DFT results

In2GaAs2Sb (P-3m1), +3.38% shear strain between [0001] and [1-100] / r²SCAN (remark: doubtful: differences from other cells or methods may come from unequal k-meshes, smearings or other settings) / free-carrier plasma energy averaged over all directions 5.942 eV / orientation-averaged ρλ product 13.97 10⁻¹⁶ Ω m²